{"compound": "Al1 Ga3 N4", "space_group": "P-43m, #215", "method": "PET-OMat-S (machine-learned potential)", "unit-cell volume [Å³]": 91.75, "number of atoms in the cell": 8}
{"compound": "Dy2 Pt5 Si2", "space_group": "P4/mmm, #123", "method": "r²SCAN", "unit-cell volume [Å³]": 155.1, "number of formula units Z": 1}
{"compound": "Cd6 S5 Se1", "space_group": "P-3m1, #164", "method": "PBEsol", "unit cell volume (12 atoms) [Å³]": 240.9}
{"compound": "Ba1 Pb2 Rh3", "space_group": "P6/mmm, #191", "method": "PET-OMAD-S (machine-learned potential)", "unit cell volume (6 atoms) [Å³]": 130.6}
{"compound": "gamma-CuI", "space_group": "F-43m, #216", "method": "LDA", "cell volume (8 atoms) [Å³]": 209.4}
{"compound": "Ba4 Hf1 O12 Zr3", "space_group": "Im-3m, #229", "method": "PET-OMAD-S (machine-learned potential)", "volume of the conventional unit cell [Å³]": 582.3, "number of formula units Z": 2}
{"compound": "Cr3 Cu1", "space_group": "Cmmm, #65", "method": "r2SCAN+rVV10", "cell volume V (8 atoms) [Å³]": 90.32, "volume per atom [Å³]": 11.29}
{"compound": "Al1 Cu2 Ga1 O4", "space_group": "P-3m1, #164", "method": "SevenNet-0 (machine-learned potential)", "unit cell volume [Å³]": 86.33, "number of atoms in the cell": 8, "volume per atom [Å³]": 10.79}
{"compound": "orthorhombic FeSi2", "method": "PBE", "volume of the unit cell [Å³]": 599.5, "number of formula units Z": 16, "volume per atom [Å³]": 12.49}
{"compound": "wurtzite ZnS", "space_group": "P63mc", "method": "rSCAN", "volume of the unit cell (Z = 2) [Å³]": 78.18}
{"compound": "ZrPtZn5", "space_group": "P4/mmm", "method": "r²SCAN", "unit cell volume [Å³]": 116.5, "number of atoms in the cell": 7}
{"compound": "C1 O1 S1", "space_group": "R3m, #160", "method": "HSE06+D3", "unit-cell volume (hexagonal axes, Z = 3) [Å³]": 205.9}
{"compound": "Ir1 Mo3 Ti4", "space_group": "Pmmm, #47", "method": "PBEsol", "volume of the conventional unit cell [Å³]": 120.2, "number of atoms in the cell": 8}
{"compound": "B1 Hf6 Sb2", "space_group": "P-62m, #189", "method": "r²SCAN", "unit cell volume (Z = 1) [Å³]": 177.4}
{"compound": "Sr2IrGe", "space_group": "R3m", "method": "LDA", "unit cell volume (hexagonal axes, 12 atoms) [Å³]": 373.4, "volume per atom [Å³]": 31.11}
{"compound": "Cd1 Sn1 Te2", "space_group": "R-3m, #166", "method": "PBEsol", "unit-cell volume (hexagonal axes) [Å³]": 347.2, "number of atoms in the cell": 12}